1. MgZnAl in P-62m, No. 189: r²SCAN-L unit cell volume (9 atoms) 156.0 Å³